Crystal	Symmetry	Case	Method	Remark	Defect formation enthalpy with the Fermi energy at midgap [eV]
ZnGaAsS	R3m	O on As's site, in the growth that favours it most	r²SCAN with HSE06 band edges	-	1.77
cubic antiperovskite Sr₃SnO	-	Mn replacing Sr (Mn(Sr)), in the growth that favours it most	r²SCAN+rVV10 with HSE06 band edges	-	1.45
Sr₂CoTaO₆	Fm3̄m	Co-on-Ta antisite (Co(Ta)), in the growth that favours it most	r²SCAN with HSE06 band edges	further charges may be stable	1.04
ilmenite-type zinc metagermanate	R3̄	F replacing O (F(O)), in the growth that favours it most	r²SCAN with HSE06 band edges	-	-0.49
Ag2CdSiSe2S2	C2	N on S's site, in the growth that favours it most	r²SCAN with HSE06 band edges	-	2.67
4H-zinc monosulfide	-	Fe replacing Zn (Fe(Zn)), site 2a at 0 0 0, in the growth that favours it most	r²SCAN with HSE06 band edges	-	0.26
Sc₆WO₁₂	R3̄	H in an interstitial position (Hᵢ), in the growth that favours it most	r²SCAN with HSE06 band edges	-	0.38
Na3AsS3	P213	Na vacancy, site 4a at 0.08 0.08 0.08, in the growth that favours it most	r²SCAN with HSE06 band edges	further charges may be stable	0.01
BiCdS₂Br	C2/m	Tb replacing Cd (Tb(Cd)), site 2c at 0 0 0.5, in the growth that favours it most	r²SCAN with HSE06 band edges	further charges may be stable	-0.31
ordered Mg₀.₅Cd₀.₅SiAs₂	I4̄	Sm replacing Cd (Sm(Cd)), in the growth that favours it most	r²SCAN with HSE06 band edges	-	2.03
CdAlAsSe	R3m	Dy replacing Cd (Dy(Cd)), in the growth that favours it most	r²SCAN+rVV10 with HSE06 band edges	-	1.41
ordered Mg₀.₂₅Zn₀.₇₅O	Pmn2₁	Tm replacing Zn (Tm(Zn)), site 4b at 0.25 0.33 0.5, in the growth that favours it most	r²SCAN with HSE06 band edges	-	-0.09